| Formula | Symmetry | System | Theory | Remark | Result | experiment |
|---|---|---|---|---|---|---|
| BaP2Ti2 | No. 139 | - | PBEsol+DMFT | - | Sommerfeld constant 14.170 mJ/(mol K²) | - |
| Ga2In2Pd7 | No. 2 | - | DFT (r2SCAN) | - | ΔE_hull 66 meV per atom; cohesion energy 4.11 eV/atom; DOS at the Fermi level 0.35 per eV per atom; γ_bare 9.1 mJ/(mol K²); density ρ 10.44 g/cm^3 | - |
| Ag2Cl8PbRh | No. 2 | - | r²SCAN+rVV10 | - | ΔE_hull 66 meV per atom; cohesion energy 3.03 eV/atom; DOS at the Fermi level 0.42 per eV per atom; γ_bare 11.9 mJ/(mol K²); density ρ 4.66 g/cm^3; formation energy with SOC -0.855 eV/atom | - |
| Co4Pd3 | No. 139 | - | DFT (r2SCAN) | - | ΔE_hull 46 meV per atom; cohesion energy 4.43 eV/atom; DOS at the Fermi level 0.77 per eV per atom; γ_bare 12.67 mJ/(mol K²); density ρ 10.38 g/cm^3 | - |
| Ba2O6PtTi | No. 225 | - | DFT (r2SCAN) | - | phonon entropy at 50 K 13 J/(mol K); phonon entropy at 100 K 55 J/(mol K); phonon entropy at 200 K 145 J/(mol K); phonon entropy at 298 K 219 J/(mol K); phonon entropy at 600 K 374 J/(mol K); phonon entropy at 1000 K 497 J/(mol K) | - |
| spinel MgS4Ti2 | - | - | DFT (r2SCAN) | - | ΔE_hull 66 meV per atom; cohesion energy 4.86 eV/atom; DOS at the Fermi level 0.59 per eV per atom; γ_bare 9.66 mJ/(mol K²); density ρ 2.97 g/cm^3 | - |
| AsBa2 | No. 225 | - | DFT (r2SCAN) | - | lowest Γ-point phonon frequency excluding acoustic modes (imaginary reported as negative) 77.94 1/cm; average linear CTE at 300 K 14.16 ppm/K; mode-averaged Grüneisen parameter at T = 300 K 1.203; heat capacity at 300 K under constant pressure 76.32 J/(mol K); entropy (298.15 K) 154.68 J/(mol K) | - |
| Ag2La2Zn15 | No. 166 | - | DFT (r2SCAN) | - | ΔE_hull 0.0 meV per atom; cohesion energy 2.16 eV/atom; DOS at the Fermi level 0.37 per eV per atom; γ_bare 16.5 mJ/(mol K²); density ρ 7.74 g/cm^3 | - |
| NiTe4V2 | No. 12 | - | DFT (r2SCAN) | - | ΔE_hull 52 meV per atom; cohesion energy 3.72 eV/atom; DOS at the Fermi level 0.29 per eV per atom; γ_bare 4.83 mJ/(mol K²); density ρ 6.85 g/cm^3; formation energy with SOC -0.418 eV/atom | - |
| glassy (ZnO)0.551(Ga2O3)0.268(In2O3)0.181 | - | - | r²SCAN+rVV10 | a learned potential made the glass | phonon entropy at 300 K 2.63 k_B per atom; zero-point energy 63.2 meV per atom | - |
| nitinol (TiNi) | No. 157 | - | r²SCAN, harmonic | - | ω_upper/ω_lower of the lowest phonon gap (r2SCAN, 1 if none) 1; r2SCAN ZPE 32.8 meV per atom; r2SCAN vibrational entropy at 298 K 63.6 J/(mol K) | TiNi (CsCl type, Pm-3m): standard entropy = 12.7 cal/(mol K) (298 K) |
| Al2Ni5Zn | No. 65 | - | DFT (r2SCAN) | - | ΔE_hull 0.0 meV per atom; cohesion energy 4.45 eV/atom; DOS at the Fermi level 0.24 per eV per atom; γ_bare 4.48 mJ/(mol K²); density ρ 7.61 g/cm^3 | - |
| Nb3RuZr2 | No. 194 | - | DFT (r2SCAN) | - | ΔE_hull 26 meV per atom; cohesion energy 6.38 eV/atom; DOS at the Fermi level 0.60 per eV per atom; γ_bare 8.46 mJ/(mol K²); density ρ 8.07 g/cm^3 | - |
| Co2Nb | No. 194 | biaxial ε∥ = +0.8%, (0001) plane | PBEsol+DMFT | - | Sommerfeld constant 17.001 mJ/(mol K²) | unstrained Co2Nb (MgCu2 type, Fd-3m): Sommerfeld coefficient = 18.9 mJ/(mol K²) |
| As3Bi | No. 25 | - | r²SCAN+rVV10 | - | ΔE_hull 78 meV per atom; cohesion energy 2.88 eV/atom; DOS at the Fermi level 0.09 per eV per atom; γ_bare 0.80 mJ/(mol K²); density ρ 7.14 g/cm^3; formation energy with SOC 0.087 eV/atom | - |
| La7Pd3 | No. 186 | - | DFT (r2SCAN) | - | phonon entropy at 50 K 120 J/(mol K); phonon entropy at 100 K 259 J/(mol K); phonon entropy at 200 K 422 J/(mol K); phonon entropy at 298 K 520 J/(mol K); phonon entropy at 600 K 693 J/(mol K); phonon entropy at 1000 K 820 J/(mol K) | - |
| IrPtRhTa | No. 47 | - | DFT (r2SCAN) | - | ΔE_hull 26 meV per atom; cohesion energy 7.27 eV/atom; DOS at the Fermi level 0.61 per eV per atom; γ_bare 5.72 mJ/(mol K²); density ρ 18.68 g/cm^3; formation energy with SOC -0.713 eV/atom | - |
| MnNi15Sn4 | No. 123 | - | DFT (r2SCAN) | - | ΔE_hull 16 meV per atom; cohesion energy 4.44 eV/atom; DOS at the Fermi level 0.62 per eV per atom; γ_bare 29.0 mJ/(mol K²); density ρ 9.52 g/cm^3; formation energy with SOC -0.131 eV/atom | - |
| As3SbSn2Zn2 | No. 5 | - | r²SCAN+rVV10 | - | phonon entropy at 50 K 44.0 J/(mol K); phonon entropy at 100 K 114.4 J/(mol K); phonon entropy at 200 K 224.8 J/(mol K); phonon entropy at 298 K 298.4 J/(mol K); phonon entropy at 600 K 434.4 J/(mol K); phonon entropy at 1000 K 535.2 J/(mol K) | - |
| Na2Co(HPO3)2 | P212121 | - | r²SCAN+U | - | isochoric molar heat capacity at 50 K 39 J/(mol K); isochoric molar heat capacity at 100 K 103 J/(mol K); isochoric molar heat capacity at 200 K 169 J/(mol K); isochoric molar heat capacity at 298 K 207 J/(mol K); isochoric molar heat capacity at 600 K 266 J/(mol K); isochoric molar heat capacity at 1000 K 296 J/(mol K) | - |
| NiPd2Rh2 | No. 8 | - | PBEsol+DMFT | - | Sommerfeld constant 31.220 mJ/(mol K²) | - |
| Ag2Br9K3Ni | No. 11 | - | r²SCAN+U+rVV10 | - | ΔE_hull 46 meV per atom; DOS at the Fermi level 0.22 per eV per atom; γ_bare 8.0 mJ/(mol K²); density ρ 4.32 g/cm^3 | - |
| SrPdNi4 | P-6m2 | - | PBEsol+DMFT | - | Sommerfeld constant 100.50 mJ/(mol K²) | - |
| Pd2Pt8Zn | C2/m | - | DFT (r2SCAN) | - | ΔE_hull 9 meV per atom; cohesion energy 5.17 eV/atom; DOS at the Fermi level 1.16 per eV per atom; γ_bare 30.1 mJ/(mol K²); density ρ 18.48 g/cm^3; formation energy with SOC -0.151 eV/atom | - |
| MnPd8Sn2 | No. 71 | - | DFT (r2SCAN) | - | ΔE_hull 46 meV per atom; cohesion energy 4.31 eV/atom; DOS at the Fermi level 0.33 per eV per atom; γ_bare 8.6 mJ/(mol K²); density ρ 10.54 g/cm^3; formation energy with SOC -0.436 eV/atom | - |
| titanium trisulfide (TiS3) | No. 11 | - | r²SCAN+rVV10 | - | isochoric molar heat capacity at 50 K 14.4 J/(mol K); isochoric molar heat capacity at 100 K 42.8 J/(mol K); isochoric molar heat capacity at 200 K 74.4 J/(mol K); isochoric molar heat capacity at 298 K 86.4 J/(mol K); isochoric molar heat capacity at 600 K 96.0 J/(mol K); isochoric molar heat capacity at 1000 K 98.4 J/(mol K) | - |
| CaInLa2N | No. 123 | - | r²SCAN+rVV10 | - | ΔE_hull 0.0 meV per atom; cohesion energy 4.65 eV/atom; DOS at the Fermi level 0.29 per eV per atom; γ_bare 3.45 mJ/(mol K²); density ρ 5.75 g/cm^3 | - |
| Ge2SeS | Pmc21 | - | r²SCAN+rVV10 | - | isochoric molar heat capacity at 50 K 34.4 J/(mol K); isochoric molar heat capacity at 100 K 65.6 J/(mol K); isochoric molar heat capacity at 200 K 88.0 J/(mol K); isochoric molar heat capacity at 298 K 94.0 J/(mol K); isochoric molar heat capacity at 600 K 98.4 J/(mol K); isochoric molar heat capacity at 1000 K 99.2 J/(mol K) | - |
| cristobalite-type phosphorus oxynitride (PON) | No. 24 | - | DFT (r2SCAN) | - | phonon entropy at 50 K 1.5 J/(mol K); phonon entropy at 100 K 6.3 J/(mol K); phonon entropy at 200 K 19.8 J/(mol K); phonon entropy at 298 K 33.6 J/(mol K); phonon entropy at 600 K 69.6 J/(mol K); phonon entropy at 1000 K 102.9 J/(mol K) | - |
| In3MgRhY | No. 51 | - | DFT (r2SCAN) | - | ΔE_hull 0.0 meV per atom; cohesion energy 3.67 eV/atom; DOS at the Fermi level 0.32 per eV per atom; γ_bare 4.56 mJ/(mol K²); density ρ 7.16 g/cm^3 | - |
| AgAlLa2 | No. 123 | - | DFT (r2SCAN) | - | ΔE_hull 34 meV per atom; cohesion energy 3.91 eV/atom; DOS at the Fermi level 0.81 per eV per atom; γ_bare 7.60 mJ/(mol K²); density ρ 6.20 g/cm^3 | - |
| MgScMn2Al | I-4m2 | - | PBEsol+DMFT | - | Sommerfeld constant 38.850 mJ/(mol K²) | - |